At the a thermal average over PBEsol's bands (fitted to HSE06's) level, the thallium lead zirconium selenide Tl2PbZrSe4 (No. 15) shows a HSE06 hole conductivity mass m*_cond of 0.306 m0.
At the a thermal average over PBEsol's bands (fitted to HSE06's, with spin-orbit coupling) level, zincblende ZnS shows a HSE06 hole conductivity mass m*_cond of 0.876 m0.
According to a thermal average over PBEsol's bands (fitted to HSE06's, with spin-orbit coupling), defect chalcopyrite CdAl2Te4 has a HSE06 hole conductivity mass m*_cond of 0.686 m0.
According to a thermal average over PBEsol's bands (fitted to HSE06's, with spin-orbit coupling), CdSiAsP (No. 24) has a HSE06 hole conductivity mass m*_cond of 0.410 m0.